DFT results

crystal & space group & method & remark & Pugh's ratio B/G & speed of longitudinal sound waves [km s⁻¹] & shear wave velocity [km s⁻¹] & vm [km s⁻¹] & Debye temperature [K] & minimum lattice thermal conductivity [W/(m·K)] & experiment \\
\hline
TaMnRhPt & Pmmm & DFT (r2SCAN) & metallic, and in good metals electrons carry most of the heat & 2.17 & 4.95 & 2.65 & 2.96 & 358 & 0.94 & - \\
Hf3Zr3IrSb2 & P-62m & DFT (r2SCAN) & metallic, and in good metals electrons carry most of the heat & 1.82 & 4.61 & 2.60 & 2.89 & 310 & 0.71 & - \\
AgPtTeO₆ & C2/c & DFT (r2SCAN) & - & 2.68 & 4.62 & 2.31 & 2.59 & 331 & 0.95 & - \\
IrPd2Zn4 & I4/mmm & DFT (r2SCAN) & metallic, and in good metals electrons carry most of the heat & 2.51 & 4.74 & 2.42 & 2.71 & 326 & 0.87 & - \\
C₁₀H₁₅Br₂N₃Zn & P-1 & r2SCAN+rVV10 & - & 2.82 & 2.79 & 1.37 & 1.54 & 209 & 0.64 & - \\
Sc₄IrAl₃ & Pmmm & DFT (r2SCAN) & metallic, and in good metals electrons carry most of the heat & 1.90 & 5.71 & 3.18 & 3.54 & 399 & 0.96 & - \\
CaMg₆MnO₈ & P4/mmm & r2SCAN+U & - & 1.39 & 8.94 & 5.42 & 5.99 & 822 & 2.3 & - \\
niobium dioxide (NbO₂) & I4₁/a & DFT (r2SCAN) & - & 2.58 & 7.68 & 3.88 & 4.35 & 570 & 1.7 & NbO2 (low-temperature phase (distorted rutile), I41/a): Debye temperature = 596 K (from elastic constants); NbO2 (tetragonal, I41/a): longitudinal speed of sound = 7.832 km/s (296 K, Hill average from single-crystal constants, ultrasonic pulse), transverse speed of sound = 4.069 km/s (298 K, Hill average from single-crystal constants, ultrasonic pulse) \\
Hf₂ZrTaN₄ & P2/m & DFT (r2SCAN) & metallic, and in good metals electrons carry most of the heat & 1.82 & 6.37 & 3.59 & 3.99 & 528 & 1.5 & - \\
NdCoGe₂ & Cmcm & DFT (r2SCAN) & metallic, and in good metals electrons carry most of the heat & 1.88 & 4.65 & 2.60 & 2.89 & 325 & 0.78 & - \\
LaAlSe3 & C2/m & r2SCAN+rVV10 & - & 2.12 & 4.24 & 2.28 & 2.55 & 255 & 0.56 & - \\
HfZr3O8 & P1 & DFT (r2SCAN) & - & 1.92 & 7.08 & 3.93 & 4.38 & 580 & 1.6 & - \\